Calculated properties

InSnBi intermetallic [#216] | DFT (LDA) | unit-cell volume (12 atoms): 383.5 Å³